Formula & Symmetry & Functional & Result \\
\hline
Ag2Ti4O9 & C2/m, no. 12 & r²SCAN & shortest Ti–O bond length 1.72 Å; shortest Ag–O bond length 2.28 Å \\
molybdenum dioxide & Pnma, no. 62 & r2SCAN+U & shortest Mo–O bond length 2.00 Å \\
Th3P4-type U3As4 & - & r²SCAN & shortest U–As bond length 2.94 Å \\
Tb2Ni3B6 & Cmmm, no. 65 & r²SCAN & dNN(B–B) 1.74 Å; shortest Ni–B bond length 2.13 Å; shortest Tb–B bond length 2.73 Å \\
K3ZnNp2O9 & P-3m1, no. 164 & r²SCAN & shortest Np–O bond length 1.97 Å; shortest Zn–O bond length 2.13 Å; shortest K–O bond length 2.88 Å \\
C14H14O3 & P21, no. 4 & r2SCAN+rVV10 & shortest H–O bond length 1.00 Å; shortest C–H bond length 1.08 Å; shortest C–O bond length 1.22 Å; dNN(C–C) 1.37 Å \\
Ti4CoCu & P4/mmm & r²SCAN & shortest Ti–Co bond length 2.58 Å; shortest Ti–Cu bond length 2.70 Å \\
Mg2ZnIn3 & Cm & r²SCAN & shortest Zn–In bond length 2.77 Å; shortest Mg–Zn bond length 3.00 Å \\